Simulation summary

With MACE-MPA-0 (machine-learned potential), we obtain for Hf3 O8 Zr1 in P4/mmm a conventional cell volume of 132.2 Å³ and a number of atoms in the cell of 12.
Calculations on lacunar spinel GaV4Se8 in F-43m with revPBE+D3 yield a unit cell volume of 996.8 Å³ and a number of atoms in the cell of 52.
With SevenNet-0 (machine-learned potential), we obtain for In1 Na1 O1 in F-43m a volume of the conventional unit cell (12 atoms) of 228.9 Å³ and a volume per atom of 19.08 Å³.
Calculations on Ge2 Hf1 O8 Si1 in Cmm2 with LDA yield a cell volume of 228.9 Å³, a number of formula units Z of 2 and a volume per atom of 9.537 Å³.
With r²SCAN, we obtain for B2 La3 N3 Ni2 in I4/mmm a conventional cell volume (Z = 2) of 281.2 Å³.
With PET-OMat-S (machine-learned potential), we obtain for O2 Pb1 Se1 Zr1 in P4/mmm a unit cell volume of 96.67 Å³ and a number of formula units Z of 1.
With PBE+U, we obtain for Co1 Mn1 O4 V1 in C2/m a conventional cell volume of 343.0 Å³ and a number of formula units Z of 4.
Calculations on AuSn2 in Pbca with PET-MAD-S 1.6 (machine-learned potential) yield a unit cell volume (24 atoms) of 600.0 Å³ and a volume per atom of 25.00 Å³.
With GGA-PBEsol, we obtain for Si3 Ti1 V1 Zr1 in Amm2 a unit-cell volume (Z = 2) of 181.4 Å³.
Calculations on Hf2 Ir1 in I4/mmm with LDA yield a volume of the unit cell of 105.8 Å³ and a number of formula units Z of 2.
With GGA-PBE, we obtain for Ru2 Ti1 W1 in P4/mmm a unit-cell volume (Z = 1) of 59.28 Å³.
Calculations on Al1 Ni1 W1 in Cmmm with SevenNet-l3i5 (machine-learned potential) (remark: doubtful: it relaxed to a cell whose proportions differ from the given one's by over 8%) yield a conventional cell volume of 164.2 Å³ and a number of formula units Z of 4.
Calculations on Sr2PtZn in R3m with MACE-MPA-0 (machine-learned potential) yield a conventional cell volume (hexagonal axes) of 401.9 Å³ and a number of formula units Z of 3.
Calculations on Br8 Cl16 Cs7 Li1 Pt4 in Cmm2 with HSEsol yield a volume of the unit cell of 2234 Å³ and a number of formula units Z of 2.
With PET-OMat-S+D3(BJ) (machine-learned potential), we obtain for Ba1 S3 Sr1 in I41md a unit-cell volume of 541.2 Å³ and a number of atoms in the cell of 20.
With HSE, we obtain for Cu2 Ge1 Hg1 S3 Se1 in Cm a cell volume V of 335.4 Å³ and a number of formula units Z of 2.
With r2SCAN+rVV10, we obtain for Cs2FeCrF8 in P-62m a unit cell volume of 606.6 Å³ and a number of formula units Z of 3.
With r2SCAN+rVV10, we obtain for Cu5 In1 Te4 in P4/mmm a volume of the unit cell (Z = 1) of 250.5 Å³ and a volume per atom of 25.05 Å³.
With GGA-PBEsol, we obtain for Ge5 S1 Se2 Te2 in R3m a unit cell volume (hexagonal axes) of 689.6 Å³ and a number of formula units Z of 3.
Calculations on Mn3 Na2 S4 in C222 with r²SCAN yield a unit-cell volume of 857.9 Å³ and a number of atoms in the cell of 36.
With r2SCAN+rVV10, we obtain for Hg8 Pd5 Te2 in P-4m2 a volume of the conventional unit cell (Z = 2) of 664.2 Å³.
With GGA-PBEsol, we obtain for rock-salt ScS a cell volume V of 136.3 Å³ and a number of atoms in the cell of 8.
Calculations on Dy5AsS5 in C2/m with r²SCAN yield a cell volume V of 516.3 Å³ and a number of formula units Z of 2.
Calculations on Al2 Cu1 Ni1 in R3m with GGA-PBE yield a conventional cell volume (hexagonal axes) of 162.6 Å³ and a number of formula units Z of 3.